formula, space group, theory, remark, result
Hf3BN2, #71, TM, -, unit-cell volume 146.0 Å³; number of atoms in the cell 12; volume per atom 12.17 Å³
NiZn2, #164, PBEsol, -, unit-cell volume 37.26 Å³; number of atoms in the cell 3; volume per atom 12.42 Å³
GaAl6As6Sb, #160, GFN1-xTB (tight binding), -, "unit cell volume (hexagonal axes, Z = 3) 948.2 Å³; volume per atom 22.58 Å³"
Ni3CoTe8, #166, r2SCAN, -, cell volume (hexagonal axes) 900.7 Å³; number of atoms in the cell 36
PdSe, P42/mmc, r2SCAN, -, volume of the conventional unit cell (Z = 2) 87.48 Å³
GeH2Br2, C2/c, r²SCAN+D3(BJ)-ATM, -, volume of the conventional unit cell (Z = 8) 907.1 Å³
KCN, Pmmn, PET-OMAD-S (machine-learned potential), -, unit-cell volume 132.8 Å³; number of formula units Z 2; volume per atom 22.13 Å³
CaAuO2, #12, r²SCAN+D3(BJ)-ATM, -, unit cell volume 222.6 Å³; number of formula units Z 4; volume per atom 13.91 Å³
WNF, P21/c, r2SCAN, -, unit cell volume 454.7 Å³; number of atoms in the cell 36
alpha-titanium nitride iodide, #59, r²SCAN+rVV10, -, volume of the unit cell 124.9 Å³; number of formula units Z 2
Zr2Si3O10, C2, PBE, doubtful: it relaxed to a cell whose proportions differ from the given one's by over 8%, unit cell volume 837.2 Å³; number of formula units Z 2; volume per atom 27.91 Å³
CrIr2, #12, PBEsol, -, unit-cell volume (12 atoms) 157.5 Å³; volume per atom 13.13 Å³
Rb3Au2, #127, r2SCAN, -, cell volume (10 atoms) 403.0 Å³
Cu3In, #71, PET-OMat-S (machine-learned potential), -, conventional cell volume (Z = 2) 113.9 Å³
Ni2InSb, #31, RPBE, -, unit-cell volume 140.4 Å³; number of atoms in the cell 8
zinc(II) oxide, #216, LDA, -, unit cell volume 92.01 Å³; number of formula units Z 4
YScZn2Ga2, #164, PET-OMAD-S (machine-learned potential), -, unit-cell volume (6 atoms) 108.8 Å³
ThHfO4, #14, r2SCAN, -, unit-cell volume 328.1 Å³; number of atoms in the cell 24
Ru4NiPd3Si4, #121, HSE12, doubtful, conventional cell volume (Z = 2) 326.9 Å³
KZn4(BO3)3, #13, r²SCAN+D4, -, unit cell volume (34 atoms) 422.6 Å³
MgPd2Ag, #225, PBEsol, -, unit cell volume 248.3 Å³; number of atoms in the cell 16
CoPd3Si8, Pmmm, PBEsol, -, unit-cell volume 178.3 Å³; number of formula units Z 1
Nb2RuPd, P4/mmm, r2SCAN, -, unit cell volume 63.44 Å³; number of formula units Z 1
double perovskite Cs2InSbCl6, -, r2SCAN, -, volume of the unit cell 1400 Å³; number of formula units Z 4; volume per atom 35.00 Å³